Q: What does DFT (r2SCAN) give for Sc10Si3As3 (P-62m)?
A: The D(E_F) is 0.63 per eV per atom.

Q: What does SOGGA give for Zr3HfNa2N6 (Cm) (remark: doubtful)?
A: The hole effective mass m_h* harmonically averaged over directions is 0.471 m0.